Calculated properties

r2SCAN+rVV10 gives rubidium silver hafnium telluride (RbAgHfTe₃) (Cmcm, No. 63) a magnetic moment of 0.00 μB per formula unit.

r2SCAN meta-GGA predicts that Ba(BF₄)₂ (barium tetrafluoroborate) (C2/m, No. 12) has a net moment per formula unit of 0.00 μB.

r2SCAN meta-GGA gives Ba₃Sr₂Mg₃ intermetallic (Immm, No. 71) a net moment of 0.2 μB/formula unit.

HSE06 hybrid DFT gives CaMg₂N₂ (calcium magnesium nitride) (P3̄m1, No. 164) a magnetic moment of 0.00 μB/formula unit.